First-principles data

Co2FeAl in Fm-3m was studied in PBEsol, where its unit-cell volume (16 atoms) equals 177.8 Å³.